trigonal CdSb2 (space group P-3m1) by PET-MAD-S 1.6 (machine-learned potential) => cell volume (Z = 1) 84.10 Å³
orthorhombic CdAg2GeSeTe3 (space group Ama2) by PET-OMat-S (machine-learned potential) => cell volume (32 atoms) 1015 Å³
VRuCo2 (space group P4/mmm) by HISS => cell volume 44.71 Å³, number of atoms in the cell 4, volume per atom 11.18 Å³
monoclinic InAlSi2O7 (space group C2) by HSE06 => cell volume 234.6 Å³, number of formula units Z 2
NbAg (space group Cmmm) by PBE => cell volume 71.38 Å³, number of atoms in the cell 4
orthorhombic Pb2CaSrS4 (space group Imma) by MACE-MPA-0 (machine-learned potential) => cell volume 848.5 Å³, number of formula units Z 4
tetragonal NiHfSi2 (space group P4/nmm) by LDA => cell volume (Z = 2) 113.9 Å³
FeB-type hafnium monosilicide by PBE => cell volume 137.5 Å³, number of atoms in the cell 8
Li4Ba2As3P (space group Amm2) by r²SCAN => cell volume 435.2 Å³, number of formula units Z 2
tetragonal PtRu4 (space group I4/mmm) by WC => cell volume 139.0 Å³, number of formula units Z 2, volume per atom 13.90 Å³
orthorhombic GaF2 (space group Pnma) by r²SCAN => cell volume 705.1 Å³, number of formula units Z 16
trigonal Zn2SSe (space group P3m1) by PBE+D3 (remark: doubtful) => cell volume 167.8 Å³, number of formula units Z 2
tetragonal Zn5Se4Te (space group I-4m2) by Stillinger-Weber (force field) => cell volume 479.7 Å³, number of formula units Z 2
tetragonal niobium arsenide (space group I41md) by rev-vdW-DF2 => cell volume (Z = 4) 143.2 Å³, volume per atom 17.90 Å³
rhombohedral AuIr2Sc4 (space group R-3m) by MACE-MPA-0 (machine-learned potential) => cell volume (hexagonal axes, 21 atoms) 409.5 Å³
Rb2OsO2Br4 (space group I4/mmm) by r2SCAN+rVV10 => cell volume (18 atoms) 506.5 Å³, volume per atom 28.14 Å³
trigonal HfGeSi2S8 (space group P3m1) by r²SCAN => cell volume 497.8 Å³, number of formula units Z 1, volume per atom 41.48 Å³
monoclinic CdMg3Se4 (space group Cm) by PBEsol => cell volume 426.6 Å³, number of atoms in the cell 16
tetragonal Cd2SSe (space group P4/mmm) by revPBE => cell volume 90.78 Å³, number of formula units Z 1
tetragonal YSbO4 (space group I41/a) by HISS => cell volume 296.5 Å³, number of formula units Z 4
Ca2Hf3O8 (space group C2/m) by PBEsol => cell volume 361.7 Å³, number of formula units Z 2
tetragonal Pd2NiTi (space group P4/mmm) by r²SCAN => cell volume (4 atoms) 54.72 Å³
monoclinic Cu4KRbCl4I2 (space group Pm) by PBEsol => cell volume 306.2 Å³, number of atoms in the cell 12
orthorhombic IrCa2LiN2 (space group Pmmm) by r²SCAN => cell volume (6 atoms) 98.28 Å³
hexagonal AlPtHf (space group P63mc) by r²SCAN => cell volume 105.6 Å³, number of atoms in the cell 6, volume per atom 17.60 Å³
tetragonal Cd2Hg2O3S (space group P4/mmm) by MACE-MPA-0 (machine-learned potential) => cell volume 131.6 Å³, number of formula units Z 1
monoclinic SnGaScMgN4 (space group Pm) by LDA => cell volume (8 atoms) 104.3 Å³
monoclinic ThAgLiRb2O4 (space group Cm) by HSE06 => cell volume (18 atoms) 322.0 Å³, volume per atom 17.89 Å³
orthorhombic InLaSe2 (space group Pmn21) by LAK => cell volume (8 atoms) 233.7 Å³
orthorhombic CaSr3K2Rb2As4 (space group Fmm2) by optB88-vdW => cell volume (48 atoms) 1826 Å³
wurtzite boron nitride by GFN1-xTB (tight binding) => cell volume (Z = 2) 23.63 Å³
A15 IrV3 by r²SCAN => cell volume (Z = 2) 107.9 Å³